First-principles data

Within r2SCAN, NaSi2N3 (Cmc21) (600 K) is found to have a 50% thermal conductivity accumulation frequency at 100 nm grain size of 157 1/cm and a 90% thermal conductivity accumulation frequency at 100 nm grain size of 569 1/cm.

Substitutional Co on the Dy site in KDyS2 (R-3m) (optimal growth conditions for forming the defect) was studied in r2SCAN+rVV10 with HSE06 band edges (remark: further charges may be stable), where its formation energy with the Fermi level at midgap equals 1.27 eV.

Ba4TiN4 (P-1) was studied in r2SCAN with HSE06 band edges, where its p-type Fermi-level pinning energy relative to the valence band maximum equals 0.38 eV.

Within r2SCAN+rVV10, Sr2BiGaSe5 (Cmc21) is found to have a Vzz at the Bi nucleus of -14.7 ×10²¹ V/m², a Bi quadrupolar asymmetry parameter ηQ of 0.23, a magnitude of the Bi quadrupole coupling constant of 150 MHz, a Bi NQR frequency ν_NQR (highest line) of 24.8 MHz, a Vzz at the Ga nucleus of -3.80 ×10²¹ V/m² and a Ga quadrupolar asymmetry parameter ηQ of 0.26.

Within r2SCAN+rVV10 with HSE06 band edges, interstitial H in W7MoSe16 (P-6m2) (optimal growth conditions for forming the defect) is found to have a formation energy with the Fermi level at midgap of 1.70 eV.

Within r2SCAN, a dilute F solute on N's site in Mo2N (I41/amd) (remark: with a chemical potential of -1.09 eV for the replaced atom) is found to have a solution enthalpy referenced to the pure solute element of -0.34 eV.

ZrTi2Ag (P4/mmm) was studied in EAM (force field), where its lowest zone-center optical phonon frequency (negative if imaginary) equals 103.1 1/cm.

C17H16Br2N2O2Zn (P-1) was studied in r2SCAN+rVV10, where its nearest-neighbour bond length d(N–H) equals 1.03 angstrom, its nearest-neighbour bond length d(H–C) equals 1.08 angstrom, its nearest-neighbour bond length d(N–C) equals 1.28 angstrom, its nearest-neighbour bond length d(C–O) equals 1.31 angstrom, its shortest C–C bond length equals 1.38 angstrom and its nearest-neighbour bond length d(C–Br) equals 1.90 angstrom.

Within r2SCAN, Ti2MoZr6N3 (C2/m) (-1% uniaxial strain along [010]) is found to have a lowest zone-center optical phonon frequency (negative if imaginary) of 81.01 1/cm.

Sr2Pd4Ga3 (Cmce) was studied in r2SCAN, where its Drude plasma frequency equals 3.38 eV, its RMS Fermi velocity equals 4.62 ×10⁵ m/s, its ρ0 × λ equals 21.4 ×10⁻¹⁶ Ω m², its lowest free-carrier plasma energy equals 2.91 eV, its maximum plasma frequency equals 3.83 eV and its resistivity × MFP along the best axis equals 16.8 ×10⁻¹⁶ Ω m².

Within r2SCAN, the (10-10) surface plane of K2MnGeF6 (R-3) (7.0 Å slab) is found to have a max. atomic spin moment ms of 4.254 Bohr magnetons.

Within Stillinger-Weber (force field), CdHg3ZnTe5 (Imm2) (remark: without LO-TO splitting) is found to have a maximum zone-center phonon frequency (no LO-TO splitting) of 257 1/cm.

CuAu3Ag2Zn8 (Pm) was studied in PET-OMat-S (machine-learned potential), where its volume per atom equals 16.7 A^3/atom.

Within r2SCAN, the (01-18) surface plane of Mg4PdAu3 (R-3m) (outermost layer Mg4PdAu3, subsurface Mg4PdAu3) is found to have a tensile surface stress τ averaged over in-plane directions of 1.4 N/m.

Within HSE06, Rb4HgF7 (C2/m) is found to have a magnitude of the largest Hg magnetic moment within atomic spheres of 0.34 Bohr magnetons and a magnitude of the largest F magnetic moment within atomic spheres of 0.17 Bohr magnetons.

C5H9NO6S (P-1) was studied in r2SCAN+rVV10, where its bulk-to-shear modulus ratio equals 1.61, its longitudinal speed of sound equals 4.27 km/s, its sound velocity vT (shear mode) equals 2.49 km/s, its mean sound speed equals 2.76 km/s, its ΘD equals 391 K and its κ_min equals 1.2 W/m·K.